SrPbBr₂Cl₂ (P-4m2)
functional: MS1
remark: doubtful: the cell and its end members may not have kept one structure
mixing enthalpy with respect to P4/mmm SrPbCl₄ and P4/mmm SrPbBr₄: 5.590 meV atom⁻¹